Calculated properties

ordered ZrTa₀.₅Nb₂.₅S₆ (No. 1) | PET-MAD-S 1.6 (machine-learned potential) | cell volume 425.9 Å³ | number of atoms in the cell 20
CuCdCl₄ (No. 82) | MACE-MPA-0 (machine-learned potential) | cell volume (12 atoms) 375.4 Å³
CdZnS2 (P-4m2) | Stillinger-Weber (force field) | cell volume 88.63 Å³ | number of atoms in the cell 4
ReI3 (R-3m) | DFT (r2SCAN) | cell volume (hexagonal axes) 2881 Å³ | number of formula units Z 18
Au₆NiCs₄Ge₂ (No. 166) | DFT (PBE) | cell volume (hexagonal axes) 1126 Å³ | number of atoms in the cell 39
Mo₂YLiO₈ (No. 82) | DFT (r2SCAN) | cell volume 291.6 Å³ | number of formula units Z 2
CoLi₆Cl₈ Suzuki phase | DFT (PBEsol) | cell volume (60 atoms) 1041 Å³
Sn₂MnV₂Si₄ (No. 5) | PET-OMat-S (machine-learned potential) | cell volume (Z = 2) 267.6 Å³